Simulation summary

Calculations on B2 ruthenium monoaluminide with r2SCAN+D4 yield a net magnetic moment of 0.00 μB per formula unit.
Calculations on PdInGa (space group F-43m) with r2SCAN yield a net magnetic moment of 0.00 μB per formula unit.
Calculations on AcTc2C2 (space group Fddd) with r2SCAN yield a net magnetic moment of 0.00 μB per formula unit.
With r2SCAN-L, we obtain for UPdAs2 (space group P4/nmm, #129) (remark: another spin order may be lower) a net magnetic moment of 1.48 μB per formula unit.